DFT results

Crystal  Theory  Remark  Result
HfGeO4(001) with a Pd(001) overlayer  r²SCAN+rVV10 with HSE06 band edges  -  electron barrier 2.33 eV
P63/mmc NbSe2(0001) on P63/m Si3N4(10-10)  r²SCAN+rVV10 with HSE06 band edges  this method failed a lab check: a barrier's change between two metals on one substrate  electron barrier 4.82 eV; hole barrier 0.97 eV
KTaO3(110) (Pm-3m) covered by NbN(100) (Fm-3m)  r²SCAN+rVV10 with HSE06 band edges  this method failed a lab check: a barrier's change between two metals on one substrate  electron barrier -0.279 eV; hole barrier 3.71 eV
corundum-structured Al2O3(11−20) with a TiN(001) overlayer  r²SCAN+rVV10 with HSE06 band edges  -  electron barrier 2.62 eV
KN3(001) (I4/mcm) covered by Zr(10-11) (P6_3/mmc)  r²SCAN+rVV10 with HSE06 band edges  this method failed a lab check: a barrier's change between two metals on one substrate  electron barrier 2.29 eV; hole barrier 3.23 eV
In4Sn3O12(001) (P-1) covered by Ga(111) (Cmce), coincidence cell 2  r²SCAN+rVV10 with HSE06 band edges  this method failed a lab check: a barrier's change between two metals on one substrate  electron barrier -0.339 eV; hole barrier 3.12 eV
SrV2O6(001) (Pnma) covered by Hf(0001) (P6_3/mmc)  r²SCAN+rVV10 with HSE06 band edges  this method failed a lab check: a barrier's change between two metals on one substrate  electron barrier 0.53 eV; hole barrier 3.67 eV
Zr3GeO8(101) (I-42m) covered by Ti2GaN(0001) (P6_3/mmc)  r²SCAN+rVV10 with HSE06 band edges  this method failed a lab check: a barrier's change between two metals on one substrate  electron barrier 0.90 eV; hole barrier 4.82 eV
NbO/InP(001)  r²SCAN with HSE06 band edges  this method failed its lab check  electron barrier 0.59 eV; hole barrier 0.75 eV
MgB4(101) (Pnma) covered by ErAs(100) (Fm-3m)  r²SCAN+rVV10 with HSE06 band edges  this method failed a lab check: a barrier's change between two metals on one substrate; 4f levels left out  electron barrier 0.84 eV; hole barrier -0.17 eV
ScP/AlN(10-10)  r²SCAN with HSE06 band edges  this method failed its lab check  electron barrier 1.61 eV; hole barrier 4.00 eV
amorphous Ho0.6Ge0.4O1.7 on top of 4H-SiC  r²SCAN with hybrid band edges  a learned potential made the glass; this method failed a lab check: barrier for electrons; 4f levels left out  electron barrier 0.098 eV
Sn(100) on MgO(001) (rock salt structure)  r²SCAN+rVV10 with HSE06 band edges  -  electron barrier 3.49 eV
Im-3m Cr(110) on C2/m As2Te3(001)  r²SCAN+rVV10 with HSE06 band edges  this method failed a lab check: a barrier's change between two metals on one substrate  electron barrier -0.110 eV; hole barrier 0.775 eV
InGaAs2(112) (P-4m2) [zincblende (110)] covered by Sc2C(0001) (P-3m1)  r²SCAN+rVV10 with HSE06 band edges  this method failed a lab check: a barrier's change between two metals on one substrate  electron barrier -0.08 eV; hole barrier 0.64 eV
MgF2(110) (P4_2/mnm) covered by Na(110) (Im-3m)  r²SCAN+rVV10 with HSE06 band edges  this method failed a lab check: a barrier's change between two metals on one substrate  electron barrier 1.50 eV; hole barrier 8.13 eV
LaAlO3(10−14) with an AgMg(110) overlayer  r²SCAN+rVV10 with HSE06 band edges  -  electron barrier 0.95 eV
BAs(110) (F-43m) covered by BaPd(010) (Cmcm)  r²SCAN+rVV10 with HSE06 band edges  this method failed a lab check: a barrier's change between two metals on one substrate  electron barrier 1.01 eV; hole barrier 0.741 eV
FeAs2(010) (Pnnm) covered by YH2(110) (Fm-3m)  r²SCAN+rVV10 with HSE06 band edges  this method failed a lab check: a barrier's change between two metals on one substrate  electron barrier 0.40 eV; hole barrier 0.92 eV
RhBi/4H-SiC(0001)  r²SCAN with HSE06 band edges  this method failed its lab check  electron barrier 1.26 eV; hole barrier 1.87 eV
ErSi/AlAs(110)  r²SCAN with HSE06 band edges  this method failed a lab check: a barrier's change between two contacts on one III–V crystal; this method failed a lab check: a barrier's change between two nitrides or other such compounds on Si or Ge; 4f levels left out  electron barrier 0.441 eV; hole barrier 1.55 eV
amorphous Nb0.9In0.1O2.4 on 4H-SiC  r²SCAN with hybrid band edges  a learned potential made the glass; this method failed a lab check: barrier for electrons  electron barrier -0.196 eV
amorphous Al2Zr2O7 on top of 1L WSe2  r²SCAN with hybrid band edges  a learned potential made the glass; this method failed its lab check  electron barrier 1.216 eV; hole barrier 3.355 eV
MgRh/AlGaN2(000-1)  r²SCAN with HSE06 band edges  this method failed its lab check  electron barrier 2.43 eV; hole barrier 1.75 eV